Task: estimate the r2SCAN+rVV10 result for ordered LaSb0.25As0.75 (Pmmm, orthorhombic).
Answer: interband contribution to ε2 at 0.5 eV 8.7, interband contribution to ε2 at 0.75 eV 11, interband contribution to ε2 at 1 eV 9.8, interband contribution to ε2 at 1.25 eV 9.2, interband contribution to ε2 at 1.5 eV 9.3 and interband contribution to ε2 at 2 eV 8.3

Task: estimate the r2SCAN with spin–orbit coupling result for ScHf2TaCo8 (R3m).
Answer: MCA constant -0.73 MJ/m³, magnetic anisotropy ΔE -0.091 meV per magnetic atom and spin part of the magnetisation 0.61 T

Task: estimate the rev-vdW-DF2 result for SnPb3S4 (Pmm2, orthorhombic) (uniaxially strained by +1.2% along [010]).
Answer: a 4.235 Å, b lattice parameter 8.314 Å, lattice constant c 5.962 Å, crystallographic density Dx 6.869 g/cc, average nearest-neighbor distance ⟨dNN⟩ 2.883 Å and minimum first-shell distance around Sn 2.721 Å

Q: What does r2SCAN+rVV10 give for the 121Sb Mössbauer parameters of Y6Sb5Te (C2/m, monoclinic)?
A: The average isomer shift relative to InSb is 1.58 mm/s.

Task: estimate the r2SCAN and r2SCAN+rVV10 result for AsTeS2 (P1, triclinic).
Answer: ωLO,max 376 cm-1

Q: What does HSE06 with spin–orbit coupling give for HgBeTe2 (I-42d)?
A: The undoped conductivity σ along lattice vector a divided by scattering time τ at 900 K is 0.00042 ×10¹⁸ per Ω m s and the conductivity-to-relaxation-time ratio (undoped, c direction, 900 K) is 0.00020 ×10¹⁸ per Ω m s.

Task: estimate the r2SCAN result for InRh3Mn2 (Cmmm, orthorhombic).
Answer: shear modulus 83.4 GPa, E-modulus 215 GPa, Poisson's coefficient ν 0.29, crystallographic density Dx 9.91 g/cc, modulus of hydrostatic compression 173 GPa and A^U 0.55

Task: estimate the r2SCAN+rVV10 result for HgCsAsSe3 (P21/c, monoclinic).
Answer: band-gap shift per unit pressure -131 meV/GPa, theoretical derivative of the band gap with respect to ln V 2.10 eV, theoretical dE_g^dir/d ln V 0.14 eV and modulus of hydrostatic compression 16.0 GPa